First-principles data

Zr2GeSb (R-3m) / r2SCAN / product of resistivity and electron mean free path along the least favourable axis 36.4 ×10⁻¹⁶ Ω m²
BaAg₂GeSe₂S₂ (C2) / r2SCAN+rVV10 and r2SCAN (remark: signs depend on the cell's orientation) / e34 -0.09 C/m2 / e36 -0.16 C/m2
Rb₂MgH₄ (Pnma) / r2SCAN / density-of-states mass of conduction electrons 1.9 m₀ / N_C (300 K) 6.7e+19 per cm³ / energy separation to the next conduction band 0.00 eV / hole effective mass 2.6 m₀ / m_dh* 4.5 m₀ / valence band effective density of states N_v at 300 K 2.4e+20 per cm³
Na2LiNbO4 (P2/c) / r2SCAN / ΔH_f -2.49 eV/atom